DFT results

Crystal & Space group & Case & Functional & Result \\
\hline
Au14ZnIn & P4/mmm & Pd substituting for Au (site 2 of 5), 1 in 28 & r²SCAN & a-axis lattice constant 5.861 Å; cell length c 8.116 Å; average distance from the dopant site to its 12 nearest neighbors 2.910 Å; relative variation of the volume per atom -0.539 % \\
Cs$_6$RbKAu$_4$P$_4$ & Cm & - & PBEsol & a-axis lattice constant 12.81 Å; lattice parameter b 12.86 Å; cell length c 7.577 Å; mass density 5.888 g/cm^3; ⟨d$_{NN}$⟩ 2.965 Å; angle β between the conventional lattice vectors a and c 124.0 ° \\